First-principles data

| Compound | Symmetry | Theory | Mean interband ε2 from 800 to 2500 nm |
|---|---|---|---|
| TiNb2AuN | P4/mmm | r2SCAN | 43 |